Task: estimate the r2SCAN result for GaAsS3Se in P1.
Answer: low-frequency dielectric constant 8.7

Q: What does LDA give for CoCaLiH$_{6}$ in F$\bar{4}$3m?
A: The lowest zone-center optical phonon frequency (negative if imaginary) is 208.3 cm-1.